Calculated properties

| compound | system | expt. | theory | remark | result |
|---|---|---|---|---|---|
| Fm-3m Fe3Al(110) on Fd-3m MgAl2O4(110) | - | - | r²SCAN+rVV10 with HSE06 band edges | this method failed a lab check: a barrier's change between two metals on one substrate | electron injection barrier 2.89 eV; hole injection barrier 4.38 eV |
| InAlP2(001) with a SrGe overlayer | - | - | r²SCAN with HSE06 band edges | this method failed its lab check | electron injection barrier 1.42 eV; hole injection barrier 0.81 eV |
| Ag(110)–1L ZrS3 interface | - | - | r²SCAN+rVV10 with HSE06 band edges | this method failed a lab check: a barrier's change between two contacts, against spectra | electron injection barrier 0.0172 eV; hole injection barrier 2.01 eV |
| TiSi on Si(111), with segregated H | - | - | r²SCAN with HSE06 band edges | this method failed its lab check | electron injection barrier 0.40 eV; hole injection barrier 0.72 eV |
| LiNbO3(11−20) (lithium niobate structure) covered by Cu3Au(111) | - | - | r²SCAN+rVV10 with HSE06 band edges | - | electron injection barrier 0.875 eV |
| tetragonal BaTiO3(100) covered by hexagonal MoC(10-10) | - | - | r²SCAN+rVV10 with HSE06 band edges | this method failed a lab check: a barrier's change between two metals on one substrate | electron injection barrier 1.28 eV; hole injection barrier 2.01 eV |
| palmierite-type Ba3V2O8(0001) covered by fcc Ag(111) | - | - | r²SCAN+rVV10 with HSE06 band edges | this method failed a lab check: a barrier's change between two metals on one substrate | electron injection barrier 2.50 eV; hole injection barrier 2.84 eV |
| YF3(010) (β-YF3 structure) covered by TiN(001) | - | - | r²SCAN+rVV10 with HSE06 band edges | - | electron injection barrier 2.24 eV |
| BAs(001) with a HfSi overlayer | - | - | r²SCAN with HSE06 band edges | this method failed a lab check: a barrier's change between two contacts on one III–V crystal; this method failed a lab check: a barrier's change between two nitrides or other such compounds on Si or Ge | electron injection barrier 1.18 eV; hole injection barrier 0.59 eV |
| Si(111) with a RhAs overlayer | - | - | r²SCAN with HSE06 band edges | this method failed its lab check | electron injection barrier 0.57 eV; hole injection barrier 0.55 eV |
| P63/mmc Ti3Al(0001) on P-3m1 CaZn2As2(0001) | - | - | r²SCAN+rVV10 with HSE06 band edges | this method failed a lab check: a barrier's change between two metals on one substrate | electron injection barrier 0.726 eV; hole injection barrier 0.487 eV |
| Si(110) with a Pt2Si overlayer | - | Pt2Si on Si: Schottky barrier for electrons = 0.78 eV | r²SCAN with HSE06 band edges | this method failed its lab check | electron injection barrier 0.72 eV; hole injection barrier 0.40 eV |
| 4H-SiC(0001) with a ScSe overlayer | - | - | r²SCAN with HSE06 band edges | this method failed its lab check | electron injection barrier 1.37 eV; hole injection barrier 1.76 eV |
| a-Si0.9Hf0.1O2 in contact with 3C-SiC | - | - | r²SCAN with hybrid band edges | a learned potential made the glass; this method failed its lab check | conduction band offset (Si0.9Hf0.1O2 relative to 3C-SiC) 3.286 eV; valence band offset (hole barrier) 3.625 eV |
| Li2O(111) (antifluorite structure) covered by NiAl(110) | - | - | r²SCAN+rVV10 with HSE06 band edges | - | electron injection barrier 5.37 eV |
| Pb(111)–1L ZrS2 interface | - | - | r²SCAN+rVV10 with HSE06 band edges | this method failed a lab check: a barrier's change between two contacts, against spectra | electron injection barrier 0.287 eV; hole injection barrier 1.70 eV |
| Si(111) with a Nb3Ge overlayer | - | - | r²SCAN with HSE06 band edges | - | electron injection barrier 0.436 eV; hole injection barrier 0.683 eV |
| AlGaN2(000-1) with a VRh overlayer | - | - | r²SCAN with HSE06 band edges | this method failed its lab check | electron injection barrier 1.88 eV; hole injection barrier 2.30 eV |
| a-Dy0.7Al0.3O1.5 in contact with 4H-SiC | - | - | r²SCAN with hybrid band edges | a learned potential made the glass; this method failed a lab check: barrier for electrons; 4f levels left out | conduction band offset (Dy0.7Al0.3O1.5 relative to 4H-SiC) 0.335 eV |
| Pm-3m RuAl(110) on P63/mmc SrAgP(0001), fit 3 | - | - | r²SCAN+rVV10 with HSE06 band edges | this method failed a lab check: a barrier's change between two metals on one substrate | electron injection barrier 0.610 eV; hole injection barrier 0.333 eV |
| H_i at the CoSi2(111)/Si(111) interface, type A | sheet concentration of 1.95×10¹⁴ atoms/cm² | - | HSE06 | an idealized interface; the same calculation in r2SCAN failed its lab check | ΦBn 0.36 eV; barrier height for hole injection from the contact 0.80 eV |
| Fm-3m TiC(100) on P63/mmc Sc2O2S(0001) | - | - | r²SCAN+rVV10 with HSE06 band edges | this method failed a lab check: a barrier's change between two metals on one substrate | electron injection barrier 2.05 eV; hole injection barrier 1.19 eV |